DFT results

| Formula | Space group | Case | Method | Remark | Result |
|---|---|---|---|---|---|
| Cu2F5Ni | Cmcm | T/K = 300 | r²SCAN+U | metallic, and in good metals electrons carry most of the heat; the lattice part leaves out scattering by electrons, so may be too high | κL,a 3.1 W/m·K; κ_lat (b axis) 1.6 W/m·K; c-axis phonon thermal conductivity kph 2.5 W/m·K |
| BiOF | Pnma | at 300 K | r²SCAN+rVV10 | - | κph 1.9 W/m·K; isotopically pure lattice thermal conductivity 1.9 W/m·K; lattice thermal conductivity at a grain size of 100 nm 1.8 W/m·K; phonon thermal diffusivity 0.75 mm²/s; constant-volume heat capacity 2.56 MJ/(m³ K); specific-heat-weighted anharmonic phonon linewidth in percent of frequency 5.3 |
| HfMnS6Sc2 | R3 | T/K = 600 | r²SCAN | - | κph 1.4 W/m·K; isotopically pure lattice thermal conductivity 1.4 W/m·K; lattice thermal conductivity at a grain size of 100 nm 1.2 W/m·K; phonon thermal diffusivity 0.74 mm²/s; constant-volume heat capacity 1.94 MJ/(m³ K); specific-heat-weighted anharmonic phonon linewidth in percent of frequency 6.0 |
| BaGd2O5Zn | Pnma | T/K = 600 | r²SCAN | - | κL,a 1.5 W/m·K; κ_lat (b axis) 2.1 W/m·K; c-axis phonon thermal conductivity kph 1.6 W/m·K |
| Cu2FeSiSe4 | I-42m | at 600 K | r²SCAN | - | κph 2.7 W/m·K; isotopically pure lattice thermal conductivity 2.7 W/m·K; lattice thermal conductivity at a grain size of 100 nm 1.6 W/m·K; phonon thermal diffusivity 1.4 mm²/s; constant-volume heat capacity 1.93 MJ/(m³ K); specific-heat-weighted anharmonic phonon linewidth in percent of frequency 4.7 |
| BeGeAsP | Cc | at 300 K | r²SCAN | - | κph 48 W/m·K; isotopically pure lattice thermal conductivity 52 W/m·K; lattice thermal conductivity at a grain size of 100 nm 14 W/m·K; phonon thermal diffusivity 26 mm²/s; constant-volume heat capacity 1.83 MJ/(m³ K); specific-heat-weighted anharmonic phonon linewidth in percent of frequency 0.30 |
| BCs2KP2 | C2/m | T/K = 300 | r²SCAN+rVV10 | - | κL,a 0.42 W/m·K; κ_lat (b axis) 0.59 W/m·K; c-axis phonon thermal conductivity kph 0.43 W/m·K |
| In3Se4Y | R-3m | T/K = 300 | r²SCAN+rVV10 | - | κL,a 0.99 W/m·K; κ_lat (b axis) 0.99 W/m·K; c-axis phonon thermal conductivity kph 0.50 W/m·K |